Simulation summary

Q: What does rVV10 give for C4H20B4Cl2N2O6 in No. 2 (uniaxial strain ∥ [010]: +2.4%, transverse dimensions constant) (remark: doubtful)?
A: The mh* (harmonic average over directions) is 6.098 m_e.

Task: estimate the r²SCAN+rVV10 with HSE06 band edges result for Fddd Sc2Te3(001) contacted by P6/mmm AlB2(10-11) (remark: this method failed a lab check: a barrier's change between two metals on one substrate).
Answer: Schottky barrier to the conduction band 0.11 eV and Schottky barrier to the valence band 0.22 eV

Task: estimate the r²SCAN result for Co4CuGa11 in P2/m.
Answer: elastic stiffness constant C46 5.0 GPa

Task: estimate the r²SCAN+DMFT at 600 K with a fixed double counting result for La3Ni2In7 in Cmmm.
Answer: magnetic-ion contribution to the states at the poorer edge of the DMFT gap (0 if there is no gap or a wide band sets it) 0.00 %

Q: What does r²SCAN give for Hf2Ir3Pt3 in Pmmm?
A: The η of the EFG at Hf is 0.87.

Task: estimate the r²SCAN+rVV10 with HSE06 band edges result for the 1L-MoSSe (Se side down)/TiTe2 interface (remark: this method failed a lab check: a barrier's change between two contacts, against spectra).
Answer: Schottky barrier to the conduction band 1.304 eV and Schottky barrier to the valence band 0.643 eV

Q: What does r²SCAN with HSE06 band edges give for the H interstitial in perovskite calcium tin oxide (at the allowed chemical potentials that minimize its formation energy)?
A: The E_form (EF at midgap) is 0.11 eV.

Q: What does GGA-PBEsol give for YAlF6 in Fm-3m (-3% biaxial strain in the (001) plane)?
A: The lowest zone-center optical phonon frequency (negative if imaginary) is -111.5 cm-1, the average electronic part of the relative permittivity is 1.984, the zero-frequency electronic refractive index (directional average) is 1.408 and the extraordinary minus ordinary refractive index is 0.004.

Task: estimate the HSE result for Sr7Mo4O19 in C2/m.
Answer: theoretical smallest direct band-gap energy Eg,dir 3.47 eV and bandgap calculated with spin–orbit coupling (SOC) 3.43 eV

Q: What does r²SCAN give for CaY2Co in No. 123?
A: The electron population outside the atomic regions per formula unit is 0.13.

Q: What does a dielectric-dependent hybrid + spin-orbit coupling give for β-Al1.25Ga0.75O3/β-Al0.5Ga1.5O3, pseudomorphic on β-Al0.5Ga1.5O3(001)?
A: The Ec(β-Al0.5Ga1.5O3) - Ec(β-Al1.25Ga0.75O3) is -0.762 eV, the theoretical energy gap of β-Al1.25Ga0.75O3 is 6.495 eV and the theoretical energy gap of β-Al0.5Ga1.5O3 is 5.547 eV.

Q: What does r²SCAN give for NaCl-type tin(II) sulfide (210) (terminated by a half-occupied layer of SnS, with SnS beneath)?
A: The mean of the two principal surface stresses (tension positive) is 0.4 N/m.

Task: estimate the r²SCAN result for Hf5Ti in No. 44.
Answer: net spin moment 0.03 Bohr magnetons per atom

Q: What does r²SCAN with HSE06 band edges give for a Se-site vacancy in Na2PtSe2 in No. 36 (Wyck. 4a, frac. coords. 0 0.05 0.26) (remark: further charges may be stable)?
A: The full width at half maximum of the emission band at 300 K for hole capture at charge -1 is 0.33 eV.

Q: What does r²SCAN shifted to the HSE06 gap give for CsIF4 in I4/mcm?
A: The optical absorption edge at 1 μm⁻¹ (direct transitions only) is 5.05 eV, the theoretical absorption edge offset above Eg is 0.39 eV, the optical absorption edge at 10 μm⁻¹ (direct transitions only) is 6.62 eV, the 589 nm absorption coefficient due to k-conserving transitions is 0.00 per μm and the ideal solar cell efficiency for a 0.5 μm thick absorber with direct absorption only is 0.0 %.

Q: What does r²SCAN give for MnRhB in P-62m?
A: The formation energy is -0.38 eV atom⁻¹.

Task: estimate the r²SCAN + spin-orbit coupling result for mobile holes (h⁺) in SrCaGeS4 in No. 11.
Answer: Seebeck coefficient at 600 K and a carrier concentration of 1e+18 cm⁻³ 650 μV/K, Seebeck coefficient at 600 K and a carrier concentration of 1e+19 cm⁻³ 452 μV/K, Seebeck coefficient at 600 K and a carrier concentration of 1e+20 cm⁻³ 260 μV/K and Seebeck coefficient at 600 K and a carrier concentration of 1e+21 cm⁻³ 82 μV/K

Q: What does r²SCAN+U give for La2ZnNiO6 in No. 148?
A: The electric field gradient Vzz at O is 11.3 ×10²¹ V/m², the η of the EFG at O is 0.05, the abs(CQ) for O is 7.02 MHz and the highest-frequency O NQR line is 2.11 MHz.

Q: What does r²SCAN give for CoZr2S4 (100) in No. 8 (Co-terminated, with Co and 4 S beneath, from the bulk band edges)?
A: The VBM depth below vacuum is 4.48 eV.

Task: estimate the HSE06 + spin-orbit coupling result for holes in monoclinic SiAs in C2/m.
Answer: Seebeck coefficient at 900 K and a carrier concentration of 1e+18 cm⁻³ 625 μV/K, Seebeck coefficient at 900 K and a carrier concentration of 1e+19 cm⁻³ 426 μV/K, Seebeck coefficient at 900 K and a carrier concentration of 1e+20 cm⁻³ 227 μV/K and Seebeck coefficient at 900 K and a carrier concentration of 1e+21 cm⁻³ 56 μV/K

Q: What does r²SCAN give for Ba4LaBi3O12 in Im-3m?
A: The Ba 5d partial density of states at the Fermi level per eV per Ba atom is 0.002, the La 5d partial density of states at the Fermi level per eV per La atom is 0.12, the La 4f partial density of states at the Fermi level per eV per La atom is 0.064, the Bi 6s partial density of states at the Fermi level per eV per Bi atom is 0.30, the Bi 6p partial density of states at the Fermi level per eV per Bi atom is 0.056 and the O 2p partial density of states at the Fermi level per eV per O atom is 0.17.

Q: What does r²SCAN+rVV10 give for C32H32CuN2O10 in P-1?
A: The electron effective mass for density of states calculations is 2.7 m_e, the effective density of states in the conduction band at 300 K is 1.1e+20 cm^-3, the energy of the next same-spin conduction band above the lowest conduction band is 0.21 eV, the energy separation to the opposite-spin conduction band minimum is 0.03 eV, the valence-band density-of-states effective mass is 9.3 m_e and the effective valence band density of states (300 K) is 7.1e+20 cm^-3.

Task: estimate the r²SCAN+rVV10 result for C12H26Cl2N2O4Pd in No. 2.
Answer: abs(CQ) for Cl 32.1 MHz and highest-frequency Cl NQR line 16.1 MHz

Q: What does r²SCAN+U give for red-phase sodium cobalt phosphate in No. 14?
A: The atomic volume is 11.3 Å³/atom.

Task: estimate the r²SCAN result for Sr2IrCu3Ga4 in No. 115.
Answer: shear elastic modulus 29.9 GPa, Young's modulus 79.2 GPa, negative ratio of transverse to axial strain 0.33, D_calc 7.42 g/cc, incompressibility K 75.1 GPa and universal anisotropy index (5G_V/GR + KV/KR − 6) 1.3

Q: What does r²SCAN+rVV10 with HSE06 band edges give for Sb on the Se site in CsSnSe3 in No. 2 (2i Wyckoff site with reduced coordinates (0.19, 0.62, 0.61))?
A: The (0/+) defect level above the top of the valence band is 1.08 eV, the (0/+) defect level below the bottom of the conduction band is 0.81 eV, the (−/0) defect level above the top of the valence band is 1.47 eV and the (−/0) defect level below the bottom of the conduction band is 0.42 eV.

Q: What does Meep, on r²SCAN give for SrNi2Ge2 in No. 139?
A: The ER of the wire-grid polarizer (WGP) at 193 nm is 18.9 dB and the wire grid polarizer transmission (193 nm) is 27 %.

Q: What does DFT-LDA give for the (11-20) surface of MoZnInF6 in P312 (8.2 Å film) (remark: doubtful: it includes the strain energy of another functional's geometry)?
A: The E_surf is 0.72 J/m^2.

Q: What does r²SCAN+rVV10 give for Y4ScTe5 in No. 87?
A: The hyperbolic bandwidth is 0.00 eV and the avg. Im ε_inter for λ from 800 to 2500 nm is 7.7.

Task: estimate the r²SCAN result for Y2Au3Al4Ge in No. 115.
Answer: bandgap calculated with spin–orbit coupling (SOC) 0.00 eV

Q: What does r²SCAN give for Sc2Y in No. 139?
A: The C13 is 45.43 GPa, the C33 is 48.27 GPa, the C44 is 29.37 GPa, the Poisson's ratio from the Hill-averaged bulk and shear moduli is 0.382, the longitudinal wave velocity of the polycrystalline aggregate is 4.147 km/s and the aggregate shear-wave velocity VS is 1.812 km/s.

Task: estimate the r²SCAN result for the (010) surface of Co3B in Pnma (ending in Co over Co and, on the other side, ending in CoB over Co).
Answer: γ_avg 2.85 J/m^2 and mean tensile surface stress τ (in-plane average) 1.8 N/m